Crystal & Space group & System & Method & Result \\
\hline
natalyite (NaVSi$_2$O$_6$) & - & (100) facet, top layer a half-occupied layer of NaV, then O & r2SCAN+U & occupied surface-state energy relative to the VBM 0.31 eV; direction-averaged surface stress (tensile positive) -3.1 N/m \\
VF4 & P21/c & (20-1) surface, ending in F over F, F, V and F & r2SCAN+U+rVV10 & occupied surface-state energy relative to the VBM 1.14 eV; direction-averaged surface stress (tensile positive) -0.2 N/m \\
Ba$_2$CuWO$_6$ & I4/mmm, #139 & (112) facet, top layer a half-occupied layer of O, then O & r²SCAN & occupied surface-state energy relative to the VBM 0.42 eV; E$_{CBM}$ − E$_{SS}$ (lowest unoccupied surface state) 0.44 eV; direction-averaged surface stress (tensile positive) 0.5 N/m \\
BaW2TeO9 & P21 & (001) surface, ending in O over Te & r²SCAN & occupied surface-state energy relative to the VBM 0.17 eV; direction-averaged surface stress (tensile positive) 0.6 N/m \\
BaCo(SeO$_3$)$_2$ & Pnma, #62 & (101) facet, top layer Ba, then 2 O & r2SCAN+U & occupied surface-state energy relative to the VBM 0.23 eV; E$_{CBM}$ − E$_{SS}$ (lowest unoccupied surface state) 0.17 eV; direction-averaged surface stress (tensile positive) 0.1 N/m \\
SnP4O12 & Pbcn & (001) surface, ending in O (out of 3 O) over O, O, half a plane of P, P, O, 2 O (out of 3 O) and Sn & r²SCAN & occupied surface-state energy relative to the VBM 2.14 eV; direction-averaged surface stress (tensile positive) 0.3 N/m \\
α-diiron trioxide & - & (10$\bar{1}$1) facet, top layer O, then Fe & r2SCAN+U & occupied surface-state energy relative to the VBM 0.40 eV; direction-averaged surface stress (tensile positive) 0.2 N/m \\
rorisite (CaClF) & P4/nmm & (113) surface, ending in Cl over Ca & r²SCAN & occupied surface-state energy relative to the VBM 0.35 eV; direction-averaged surface stress (tensile positive) 0.2 N/m \\
alpha-sodium azanide & - & (001) facet, top layer Na, then 2 H & r²SCAN & occupied surface-state energy relative to the VBM 0.55 eV; direction-averaged surface stress (tensile positive) -0.1 N/m \\
high-pressure clinoenstatite (MgSiO3) & C2/c & (001) surface, ending in O over 2 O & r²SCAN & occupied surface-state energy relative to the VBM 0.79 eV; E$_{CBM}$ − E$_{SS}$ (lowest unoccupied surface state) 0.31 eV; direction-averaged surface stress (tensile positive) 2.2 N/m \\
BiMg$_2$VO$_6$ & Cmcm, #63 & (010) facet, top layer 2 O, then V & r²SCAN & occupied surface-state energy relative to the VBM 1.03 eV; direction-averaged surface stress (tensile positive) -0.2 N/m \\
G-lanthanum pyrosilicate & - & (001) facet, top layer 2 O, then La and SiO & r²SCAN & occupied surface-state energy relative to the VBM 0.65 eV; E$_{CBM}$ − E$_{SS}$ (lowest unoccupied surface state) 0.76 eV; direction-averaged surface stress (tensile positive) -0.2 N/m \\